| crystal | symmetry | method | result |
|---|---|---|---|
| cubic Be4ReSi | F-43m | DFT (r2SCAN) | cell volume V 222.7 Å³; number of formula units Z 4 |
| CO2 | Pa-3 | r²SCAN+D3(BJ)-ATM | cell volume V (12 atoms) 167.0 Å³; volume per atom 13.92 Å³ |
| AgCuCdSnSeS3 | P1 | PET-MAD-S 1.6 (machine-learned potential) | cell volume V (8 atoms) 188.9 Å³ |
| Hf6Re2WPt3 | Cmmm | hybrid DFT (HSE06) | cell volume V (24 atoms) 429.1 Å³ |
| sillenite Bi12GeO20 | - | PBE0 | cell volume V 1064 Å³; number of formula units Z 2; volume per atom 16.12 Å³ |
| rhombohedral Ga3InN4 | R3m | hybrid DFT (HSE06) | cell volume V (hexagonal axes) 296.6 Å³; number of formula units Z 3 |
| WC-type HfS | P-6m2 | r²SCAN+rVV10 | cell volume V (2 atoms) 33.94 Å³ |
| monoclinic MgCm2IrO6 | P21/c | DFT (r2SCAN) | cell volume V (20 atoms) 240.2 Å³ |
| orthorhombic Co6Hf5Mn | Immm | DFT (r2SCAN) | cell volume V (24 atoms) 366.7 Å³ |
| cubic In2OSr6 | Fm-3m | hybrid DFT (HSE06) | cell volume V (Z = 4) 1232 Å³; volume per atom 34.23 Å³ |
| triclinic GeO12Si2SnSr4 | P1 | r²SCAN+rVV10 | cell volume V 295.6 Å³; number of formula units Z 1; volume per atom 14.78 Å³ |
| tetragonal CCo4Mn4N | P4/mmm | MACE-MPA-0 (machine-learned potential) | cell volume V (Z = 1) 105.1 Å³ |
| Na2YAgI2Br4 | P1 | hybrid DFT (HSE06) | cell volume V (Z = 1) 343.9 Å³ |
| Cu6SnWS8 | F-43m | vdW-DF3-opt1 | cell volume V (64 atoms) 1241 Å³ |
| rhombohedral N5Ta4Ti | R-3m | DFT (r2SCAN) | cell volume V (hexagonal axes, 60 atoms) 628.8 Å³ |
| trigonal Br2CoPdS2 | P-3m1 | r²SCAN+rVV10 | cell volume V (6 atoms) 128.2 Å³ |
| Rb2MnS2 | Ibam | DFT-PBE | cell volume V 609.1 Å³; number of formula units Z 4 |
| trigonal Hf4S5Se5Sn | P3m1 | HSE06+D3 | cell volume V (Z = 1) 365.0 Å³ |
| ZrCu2Hg | Fm-3m | MS2 | cell volume V 250.5 Å³; number of formula units Z 4 |
| orthorhombic AuCd | P2221 | DFT (r2SCAN) | cell volume V (Z = 6) 237.1 Å³ |
| half-Heusler NiSbSc | - | DFT (LDA) | cell volume V (Z = 4) 213.3 Å³ |
| Ga2AlP2Bi | Imm2 | DFT (r2SCAN) | cell volume V 283.1 Å³; number of atoms in the cell 12 |
| tetragonal In2LiNaSe4 | I-4 | DFT-PBEsol | cell volume V 450.7 Å³; number of formula units Z 2; volume per atom 28.17 Å³ |
| monoclinic At6Cs2KRb3 | Cm | hybrid DFT (HSE06) | cell volume V 1367 Å³; number of atoms in the cell 24; volume per atom 56.97 Å³ |
| hexagonal AgNaSe | P63/mmc | hybrid DFT (HSE06) | cell volume V (6 atoms) 136.6 Å³ |
| monoclinic AgAl4Co4Ru | P2/m | SevenNet-0 (machine-learned potential) | cell volume V 136.1 Å³; number of formula units Z 1 |
| cubic InMnNb6 | Pm-3 | PET-OMat-S (machine-learned potential) | cell volume V 141.9 Å³; number of formula units Z 1 |
| trigonal GeSiTa | P3112 | PET-OMat-S (machine-learned potential) | cell volume V 140.1 Å³; number of atoms in the cell 9 |
| rhombohedral AlIr | R-3m | DFT (r2SCAN) | cell volume V (hexagonal axes) 84.38 Å³; number of formula units Z 3 |
| AuSnAs | P3m1 | DFT (r2SCAN) | cell volume V 65.27 Å³; number of formula units Z 1; volume per atom 21.76 Å³ |
| tetragonal Al2Ni4ScTi | P4/mmm | r²SCAN+rVV10 | cell volume V 103.4 Å³; number of atoms in the cell 8; volume per atom 12.93 Å³ |
| monoclinic As2Mn3 | C2/m | DFT-PBEsol | cell volume V (20 atoms) 266.0 Å³; volume per atom 13.30 Å³ |